Computed values

Formula & Symmetry & Functional & Result \\
\hline
CaMgAuIn & C2/m & PET-OMAD-S (machine-learned potential) & unit cell volume (16 atoms) 371.9 Å³ \\
BaZrN2 & I-42d & OFR2 & unit cell volume (Z = 4) 303.9 Å³ \\
YOI & P4/nmm & HSE06+D3 & unit cell volume 134.4 Å³; number of formula units Z 2 \\
W5Sb4 & I4/m & GGA-PBEsol & unit cell volume 369.5 Å³; number of formula units Z 2 \\
SnPb8Si & Cm & PET-OMat-S (machine-learned potential) & unit cell volume 800.5 Å³; number of formula units Z 2 \\
AlCu$_2$Ti & P4/nmm & r²SCAN & unit cell volume (Z = 2) 108.5 Å³ \\
NaP$_3$Rh$_5$ & P4/nmm & r²SCAN & unit cell volume (18 atoms) 271.6 Å³ \\
AgCu$_5$Pt$_4$ & P4/mmm & GGA-PBEsol & unit cell volume 134.0 Å³; number of atoms in the cell 10; volume per atom 13.40 Å³ \\
N$_4$UW & P4/mmm & r²SCAN & unit cell volume (6 atoms) 65.48 Å³ \\
AgS$_2$Y & P3m1 & r²SCAN & unit cell volume (Z = 1) 93.44 Å³; volume per atom 23.36 Å³ \\
Ag$_2$CaGeSn & Cmcm & GGA-PBEsol & unit cell volume (20 atoms) 438.3 Å³ \\
InLiSSe & I2$_1$2$_1$2$_1$ & r²SCAN & unit cell volume (Z = 4) 391.9 Å³; volume per atom 24.49 Å³ \\
B$_7$N$_4$P$_3$ & I-4m2 & GGA-PBEsol & unit cell volume 226.2 Å³; number of atoms in the cell 28 \\
CaH2 & P42/mnm & r²SCAN & unit cell volume 94.35 Å³; number of atoms in the cell 6 \\
Fe$_2$Ge$_3$ & P-4c2 & revTPSS & unit cell volume (Z = 4) 264.0 Å³ \\
C$_3$Sn$_5$ & P-43m & GGA-PBEsol & unit cell volume 159.5 Å³; number of formula units Z 1 \\
1T'-molybdenum(IV) telluride & - & LDA & unit cell volume 297.5 Å³; number of atoms in the cell 12 \\
Ge$_2$Lu$_2$O$_5$ & P-3m1 & GGA-PBEsol & unit cell volume 132.5 Å³; number of formula units Z 1 \\
MoO$_{12}$W$_3$ & P4 & GGA-PBEsol & unit cell volume (16 atoms) 216.4 Å³; volume per atom 13.52 Å³ \\
Ti2SiGe & Pmmm & LDA & unit cell volume 57.89 Å³; number of atoms in the cell 4 \\
FeHf$_{10}$Sb$_5$ & I422 & r²SCAN & unit cell volume (Z = 2) 668.5 Å³; volume per atom 20.89 Å³ \\
AgPd$_8$Se$_{15}$ & R3 & r2SCAN+rVV10 & unit cell volume (hexagonal axes, Z = 3) 1423 Å³ \\
Ca$_6$InMg & I4/mmm & r²SCAN & unit cell volume (Z = 2) 578.2 Å³; volume per atom 36.14 Å³ \\
CMoTi & P3m1 & PET-OMat-S (machine-learned potential) & unit cell volume (3 atoms) 38.04 Å³ \\
As$_4$BaCo$_2$Nb$_2$ & Imma & r²SCAN & unit cell volume 750.2 Å³; number of atoms in the cell 36 \\
tetragonal titanium(II) hydride & - & LDA & unit cell volume (Z = 2) 40.84 Å³ \\
NbRe & Pm-3m & r²SCAN & unit cell volume (2 atoms) 32.46 Å³ \\
MgSc$_2$Zr & Pmm2 & OFR2 & unit cell volume (Z = 1) 92.56 Å³ \\
tetragonal barium metatitanate & - & r²SCAN & unit cell volume 64.74 Å³; number of formula units Z 1; volume per atom 12.95 Å³ \\
Te (tellurium) & Pm-3m & GGA-PBEsol & unit cell volume 31.34 Å³; number of atoms in the cell 1 \\
Ca$_2$NiO$_6$Pt & P2$_1$/c & r2SCAN+U & unit cell volume (Z = 2) 226.6 Å³ \\
Mg$_3$MnO$_4$ & Pm-3m & r2SCAN+U & unit cell volume (Z = 1) 78.64 Å³; volume per atom 9.830 Å³ \\